Computed values

## double perovskite Ca2O6ScTa
r²SCAN results
field gradient Vzz (Ca): -2.33 ×10²¹ V/m²
field gradient's asymmetry (Ca): 0.20
quadrupole coupling size (Ca): 2.30 MHz
highest NQR line (Ca): 0.491 MHz
field gradient Vzz (Sc): 0.63 ×10²¹ V/m²
field gradient's asymmetry (Sc): 0.90

## Al3RhSc2 (space group R-3m)
r²SCAN results
field gradient Vzz (Sc): 0.74 ×10²¹ V/m²
field gradient's asymmetry (Sc): 0.00
quadrupole coupling size (Sc): 3.93 MHz
highest NQR line (Sc): 0.842 MHz
field gradient Vzz (Rh): 1.96 ×10²¹ V/m²
field gradient's asymmetry (Rh): 0.00

## CaO6Pb2U (space group P21/c)
r²SCAN results
field gradient Vzz (U): -29.2 ×10²¹ V/m²
field gradient's asymmetry (U): 0.13

## Ag4Ba2Bi3Sn (space group P-4m2)
r²SCAN+rVV10 results
field gradient Vzz (Ba): 2.65 ×10²¹ V/m²
field gradient's asymmetry (Ba): 0.63
quadrupole coupling size (Ba): 15.1 MHz
highest NQR line (Ba): 8.06 MHz
field gradient Vzz (Sn): -21.8 ×10²¹ V/m²
field gradient's asymmetry (Sn): 0.00

## CuFe5Pt6 (space group Cmmm)
r²SCAN results
field gradient Vzz (Cu): -1.11 ×10²¹ V/m²
field gradient's asymmetry (Cu): 0.77
quadrupole coupling size (Cu): 5.89 MHz
highest NQR line (Cu): 3.22 MHz

## CuIn4S8Sb (space group R3m)
r²SCAN results
field gradient Vzz (Cu): -0.67 ×10²¹ V/m²
field gradient's asymmetry (Cu): 0.00
quadrupole coupling size (Cu): 3.58 MHz
highest NQR line (Cu): 1.79 MHz
field gradient Vzz (Sb): -3.15 ×10²¹ V/m²
field gradient's asymmetry (Sb): 0.00

## As2InNaRb2 (space group Ibam)
r²SCAN+rVV10 results
field gradient Vzz (Rb): -2.42 ×10²¹ V/m²
field gradient's asymmetry (Rb): 0.08
quadrupole coupling size (Rb): 7.81 MHz
highest NQR line (Rb): 3.91 MHz
field gradient Vzz (Na): 0.85 ×10²¹ V/m²
field gradient's asymmetry (Na): 0.13

## Cs2Sb2SrYb (space group P-4m2)
r²SCAN+rVV10 results
field gradient Vzz (Cs): -0.41 ×10²¹ V/m²
field gradient's asymmetry (Cs): 0.35
quadrupole coupling size (Cs): 0.034 MHz
highest NQR line (Cs): 0.007 MHz
field gradient Vzz (Sr): 3.30 ×10²¹ V/m²
field gradient's asymmetry (Sr): 0.00